First-principles data

r2SCAN gives tetragonal intermetallic Rh2IrPt9 [No. 123] a shear modulus μ of 85.8 GPa, an elastic modulus (E) of 232 GPa, a Poisson ratio (ν) of 0.35, a D_calc of 19.9 g/cc, a bulk modulus of 265 GPa and an elastic anisotropy index Aᵁ of 0.25.

r2SCAN gives rhombohedral Pd4GeSe8 [No. 166] an optical reflectivity R at 450 nm of 48 %, an optical reflectivity R at 550 nm of 58 %, an optical reflectivity R at 633 nm of 58 % and an optical reflectivity R at 650 nm of 58 %.